{"formula": "WSe2 (0001) (P6_3/mmc)/Te (10-10) (P3_121) heterostructure", "xc": "r2SCAN+rVV10 with HSE06 band edges", "valence-band offset (film minus the substrate) [eV]": -0.563, "conduction-band offset (film minus the substrate) [eV]": 0.440}
{"formula": "Ga2AsP (100) (P-4m2) [zincblende (110)]/AlGaAs2 (112) (P-4m2) [zincblende (110)] heterostructure, lattice match 2", "xc": "r2SCAN+rVV10 with HSE06 band edges", "remark": "not checked against measurements", "valence-band offset (film minus the substrate) [eV]": 0.08, "conduction-band offset (film minus the substrate) [eV]": 0.09}
{"formula": "TlF (100) (Pbcm)/RuAl2 (101) (Fddd) heterostructure", "xc": "r2SCAN+rVV10 with HSE06 band edges", "valence-band offset (film minus the substrate) [eV]": -2.78, "conduction-band offset (film minus the substrate) [eV]": 0.12}
{"formula": "GeO2 (10-10) (P3_121)/InGaO3 (0001) (P6_3/mmc) heterostructure", "xc": "r2SCAN+rVV10 with HSE06 band edges", "valence-band offset (film minus the substrate) [eV]": 0.03, "conduction-band offset (film minus the substrate) [eV]": 2.16}
{"formula": "Fd-3m CoCr2O4(100) on F-43m GaAs(100)", "xc": "r2SCAN+rVV10 with HSE06 band edges", "valence-band offset (film minus the substrate) [eV]": -1.27, "conduction-band offset (film minus the substrate) [eV]": 1.28}
{"formula": "R-3m Sr3P2O8(01-12) on F-43m ZnS(110)", "xc": "r2SCAN+rVV10 with HSE06 band edges", "valence-band offset (film minus the substrate) [eV]": -2.25, "conduction-band offset (film minus the substrate) [eV]": 1.88}
{"formula": "KBr (100) (Fm-3m)/MnF2 (100) (P4_2/mnm) heterostructure, lattice match 2", "xc": "r2SCAN+rVV10 with HSE06 band edges", "valence-band offset (film minus the substrate) [eV]": -0.121, "conduction-band offset (film minus the substrate) [eV]": 0.578}
{"formula": "PbS (100) (Fm-3m)/GaAs (110) (F-43m) heterostructure", "xc": "r2SCAN+rVV10 with HSE06 band edges", "valence-band offset (film minus the substrate) [eV]": 0.0140}
{"formula": "P2/c YTaO4(010) on Fd-3m Ge(111)", "xc": "r2SCAN+rVV10 with HSE06 band edges", "valence-band offset (film minus the substrate) [eV]": -4.78, "conduction-band offset (film minus the substrate) [eV]": 0.182}
{"formula": "InVO4 (011) (Cmcm)/Al2O3 (100) (C2/m) heterostructure", "xc": "r2SCAN+rVV10 with HSE06 band edges", "valence-band offset (film minus the substrate) [eV]": -0.87, "conduction-band offset (film minus the substrate) [eV]": -2.86}
{"formula": "GeS (100) (Pnma)/InGaZnO4 (11-20) (R3m) heterostructure", "xc": "r2SCAN+rVV10 with HSE06 band edges", "valence-band offset (film minus the substrate) [eV]": 2.03, "conduction-band offset (film minus the substrate) [eV]": 0.731}
{"formula": "P-4m2 AlInP2(001) [zincblende (100)] on I-42d ZnSnAs2(100), fit 4", "xc": "HSE06", "remark": "not checked against measurements", "valence-band offset (film minus the substrate) [eV]": -0.81, "conduction-band offset (film minus the substrate) [eV]": 0.71}
{"formula": "ZnSnP2 (110) (I-42d)/AlP (110) (F-43m) heterostructure", "xc": "r2SCAN+rVV10 with HSE06 band edges", "remark": "not checked against measurements", "valence-band offset (film minus the substrate) [eV]": 0.77, "conduction-band offset (film minus the substrate) [eV]": 0.22}
{"formula": "I4/mmm Ba2ZnN2(101) on Cmce LaOS(111)", "xc": "r2SCAN+rVV10 with HSE06 band edges", "valence-band offset (film minus the substrate) [eV]": 0.21, "conduction-band offset (film minus the substrate) [eV]": -1.12}
{"formula": "AlInP2 (100) (P-4m2) [zincblende (110)]/AlF3 (10-14) (R-3c) heterostructure", "xc": "r2SCAN+rVV10 with HSE06 band edges", "valence-band offset (film minus the substrate) [eV]": 6.63, "conduction-band offset (film minus the substrate) [eV]": -1.93}
{"formula": "HfZrO4 (001) (P2_1) [ferroelectric hafnia (100)]/Sc4C3 (100) (I-43d) heterostructure", "xc": "r2SCAN+rVV10 with HSE06 band edges", "valence-band offset (film minus the substrate) [eV]": -4.01, "conduction-band offset (film minus the substrate) [eV]": 0.740}
{"formula": "GaF3 (01-12) (R-3c)/ZrO2 (100) (Pca2_1) heterostructure", "xc": "r2SCAN+rVV10 with HSE06 band edges", "valence-band offset (film minus the substrate) [eV]": -1.99, "conduction-band offset (film minus the substrate) [eV]": 0.276}
{"formula": "MgPSe3 (0001) (R-3)/MoTe2 (0001) (P6_3/mmc) heterostructure", "xc": "r2SCAN+rVV10 with HSE06 band edges", "valence-band offset (film minus the substrate) [eV]": -1.43, "conduction-band offset (film minus the substrate) [eV]": 0.366}
{"formula": "ErNiSb (110) (F-43m)/ZnSiAs2 (110) (I-42d) heterostructure", "xc": "r2SCAN+rVV10 with HSE06 band edges", "remark": "4f levels left out", "valence-band offset (film minus the substrate) [eV]": 0.337, "conduction-band offset (film minus the substrate) [eV]": -0.959}
{"formula": "Na2O (110) (Fm-3m)/BaSiN2 (010) (Cmce) heterostructure", "xc": "r2SCAN+rVV10 with HSE06 band edges", "valence-band offset (film minus the substrate) [eV]": -1.55, "conduction-band offset (film minus the substrate) [eV]": -2.10}
{"formula": "AlSb (110) (F-43m)/AgAlTe2 (110) (I-42d) heterostructure", "xc": "r2SCAN+rVV10", "remark": "not checked against measurements", "valence-band offset (film minus the substrate) [eV]": 0.40, "conduction-band offset (film minus the substrate) [eV]": 0.08}
{"formula": "P-4m2 CdZnTe2(112) [zincblende (110)] on Cc Cu2SiS3(010)", "xc": "r2SCAN+rVV10 with HSE06 band edges", "valence-band offset (film minus the substrate) [eV]": 0.45, "conduction-band offset (film minus the substrate) [eV]": -0.53}
{"formula": "Li2S (111) (Fm-3m)/GaAs (111)A (F-43m) heterostructure, lattice match 3", "xc": "r2SCAN+rVV10 with HSE06 band edges", "valence-band offset (film minus the substrate) [eV]": -2.19, "conduction-band offset (film minus the substrate) [eV]": 0.833}
{"formula": "KNbO3 (100) (Amm2)/BaSnO3 (100) (Pm-3m) heterostructure", "xc": "r2SCAN+rVV10 with HSE06 band edges", "valence-band offset (film minus the substrate) [eV]": -1.05, "conduction-band offset (film minus the substrate) [eV]": -0.343}
{"formula": "Bi2O2Te (103) (I4/mmm)/TiNiSn (110) (F-43m) heterostructure", "xc": "r2SCAN+rVV10 with HSE06 band edges", "valence-band offset (film minus the substrate) [eV]": 0.01}
{"formula": "CaSe (100) (Fm-3m)/WS2 (0001) (P6_3/mmc) heterostructure", "xc": "r2SCAN+rVV10 with HSE06 band edges", "valence-band offset (film minus the substrate) [eV]": 0.37, "conduction-band offset (film minus the substrate) [eV]": 1.71}
{"formula": "NbRuSb (110) (F-43m)/MnS (100) (Fm-3m) heterostructure", "xc": "r2SCAN+rVV10 with HSE06 band edges", "valence-band offset (film minus the substrate) [eV]": 0.912, "conduction-band offset (film minus the substrate) [eV]": -0.914}
{"formula": "BaTe3 (001) (P-42_1m)/TiNiSn (100) (F-43m) heterostructure", "xc": "r2SCAN+rVV10 with HSE06 band edges", "valence-band offset (film minus the substrate) [eV]": -0.493, "conduction-band offset (film minus the substrate) [eV]": 0.294}
{"formula": "AlP (110) (F-43m)/Ge (110) (Fd-3m) heterostructure", "xc": "r2SCAN+rVV10 with HSE06 band edges", "valence-band offset (film minus the substrate) [eV]": -1.96, "conduction-band offset (film minus the substrate) [eV]": -0.37}
{"formula": "P63/mmc InSe(0001) on Fdd2 Ag2O3(110)", "xc": "r2SCAN+rVV10 with HSE06 band edges", "valence-band offset (film minus the substrate) [eV]": 0.86, "conduction-band offset (film minus the substrate) [eV]": 0.28}
{"formula": "LaScO3 (001) (Pnma)/SnO2 (100) (P4_2/mnm) heterostructure, lattice match 2", "xc": "r2SCAN+rVV10 with HSE06 band edges", "valence-band offset (film minus the substrate) [eV]": -0.0743, "conduction-band offset (film minus the substrate) [eV]": 2.91}
{"formula": "CaSc2O4 (100) (Pnma)/AlNbO4 (001) (C2/m) heterostructure", "xc": "r2SCAN+rVV10 with HSE06 band edges", "valence-band offset (film minus the substrate) [eV]": 1.93, "conduction-band offset (film minus the substrate) [eV]": 2.01}